Simulation summary

When Li$_6$O$_4$ (C2/m) is calculated with r2SCAN, the volume of the unit cell (20 atoms) is 176.2 Å³.
We ran r2SCANh on CaCd$_{15}$Hg$_{16}$O$_{32}$ (C2/m) and found that its unit cell volume (128 atoms) is 2068 Å³.
When TiAlBrCl5 (P1) is calculated with r2SCAN, the conventional cell volume (8 atoms) is 178.4 Å³.
When AlNi$_2$Te$_2$ (R-3m) is calculated with r2SCAN+rVV10, the cell volume (hexagonal axes) is 291.9 Å³ and the number of formula units Z is 3.
When Br$_5$CsPbSn (Fmmm) is calculated with MACE-MPA-0 (machine-learned potential), the cell volume is 2399 Å³ and the number of formula units Z is 8.
When hexagonal GaO$_3$Y (P6$_3$cm) is calculated with r2SCAN+rVV10, the cell volume V is 366.0 Å³ and the number of atoms in the cell is 30.
When AgCdI$_3$ (C2/m) is calculated with PBEsol, the unit-cell volume (20 atoms) is 690.5 Å³.
We ran PBEsol on F$_3$K (R-3m) and found that its volume of the conventional unit cell (hexagonal axes, Z = 3) is 176.0 Å³.